First-principles data

formula; space group; case; functional; remark; result
TiTaP2; P-3m1; -; r²SCAN; -; "plasma frequency 4.24 eV; rms Fermi velocity 4.04 ×10⁵ m/s; resistivity times mean free path 11.4 ×10⁻¹⁶ Ω m²; lowest plasma frequency 4.04 eV; highest plasma frequency 4.62 eV; resistivity times mean free path along best axis 9.42 ×10⁻¹⁶ Ω m²"
Sr2SiTe2S2; P21/m; (10-1) slab, top layer Sr, then Te; r2SCAN+rVV10; -; tensile surface stress averaged over directions 0.2 N/m
SrAg2SiSe4; I222; -; r2SCAN+SOC; The undoped crystal's own electrons and holes change the coefficient by 10 μV/K or more up to 10¹⁸ per cm³ at 900 K, and the second set's often at heavier doping and lower temperature too. Those values hang on the gap, and on giving electrons and holes the same relaxation time. r2SCAN usually makes a gap too narrow. HSE06 gives these bands a gap of 0.97 eV; "undoped conductivity over relaxation time (a, 300 K) 3.7e-05 ×10¹⁸ per Ω m s; undoped conductivity over relaxation time (a, 600 K) 0.019 ×10¹⁸ per Ω m s; undoped conductivity over relaxation time (a, 900 K) 0.19 ×10¹⁸ per Ω m s; undoped conductivity over relaxation time (b, 300 K) 2.5e-05 ×10¹⁸ per Ω m s; undoped conductivity over relaxation time (b, 600 K) 0.012 ×10¹⁸ per Ω m s; undoped conductivity over relaxation time (b, 900 K) 0.13 ×10¹⁸ per Ω m s"
ordered InSe0.75S0.25; Pm; ultrathin sheet, 2-layer-thick film; HSE06+D3; -; cleavage energy 0.19 J/m2
tetragonal rutile VO2; -; +1.5% (110) biaxial strain, out-of-plane dimension fixed; SevenNet-0 (machine-learned potential); -; lowest optical phonon at the zone centre (negative if imaginary) -127.5 cm⁻¹
KSO2Br; Pmmn; -; r2SCAN+rVV10; -; "nearest neighbours (S–O) 1.47 Å; nearest neighbours (S–Br) 2.84 Å; nearest neighbours (K–O) 2.85 Å"
B11 TiAu; -; applied [110]–[001] shear of +3.38%; r²SCAN; without LO-TO splitting; highest zone-center phonon frequency 292 cm-1
SrNbO3(010) [Pnma] deposited on ZrB2(11-20) [P6/mmm], fit 2; -; -; r2SCAN+rVV10; -; "work of separation 2.87 J/m²; shortest distance across 2.09 Å; contact potential -2.06 eV"
I-Cu2WS4; -; Nd on Cu's site; r2SCAN+rVV10 with HSE06 band edges; further charges may be stable; "zero phonon line (electron capture at charge +2) 1.26 eV; relaxation energy (electron capture at charge +2) 0.18 eV; emission peak if radiative (electron capture at charge +2) 1.08 eV; emission width at 300 K (electron capture at charge +2) 0.24 eV"
Y2Sc2SnSiO; P4/nmm; -; r²SCAN; -; bulk modulus 68 GPa
Hf3SiO8; P-43m; -; the Bethe-Salpeter equation (on r2SCAN's bands, from G0W0's gap); -; computed photon energy of the first bright exciton (counted from G0W0's gap) 5.84 eV
LaInPo2; Amm2; -; r2SCAN+rVV10; -; "quadrupole coupling size (In) 217 MHz; highest NQR line (In) 35.4 MHz"
Zr3Co8Ni; R3m; -; r²SCAN; -; "mean Bader basin volume (Zr) 13.3 Å³; mean Bader basin volume (Co) 13.2 Å³; mean Bader basin volume (Ni) 14.0 Å³"
BaSbAuTe3; P21/m; -; PET-OMAD-S (machine-learned potential); without LO-TO splitting; highest zone-center phonon frequency 147 cm-1
HgGa2SnAs4; I-4; -; r2SCAN+rVV10; -; "shear modulus 35 GPa; Young's modulus 89 GPa"
TlMnGaF6; P312; -; r2SCAN+SOC; -; spin magnetisation 0.39 T